DFT results

When triclinic C12H12Dy2N2O16 (P-1) is calculated with HSE (remark: 4f levels left out), the calculated Eg (direct) is 4.87 eV.
When conduction electrons in triclinic C4H7N8NaO3 (P-1) is calculated with r²SCAN + SOC, the Seebeck coefficient at 600 K and a carrier concentration of 1e+18 cm⁻³ is -737 uV/K, the Seebeck coefficient at 600 K and a carrier concentration of 1e+19 cm⁻³ is -538 uV/K, the Seebeck coefficient at 600 K and a carrier concentration of 1e+20 cm⁻³ is -340 uV/K and the Seebeck coefficient at 600 K and a carrier concentration of 1e+21 cm⁻³ is -144 uV/K.
We ran r²SCAN+U on trigonal SrMoAsO6 (P312) and found that its E_f is -2.18 eV per atom.
When trigonal ordered In0.5Ga0.5F3 (P-31c) is calculated with r²SCAN, the Frohlich constant for electrons is 3.33, the e⁻ polaron binding energy is 173 meV, the electron polaron effective mass is 1.0 m_0, the hole–LO-phonon Fröhlich coupling αh is 10.6 and the mean longitudinal optical phonon energy is 50 meV.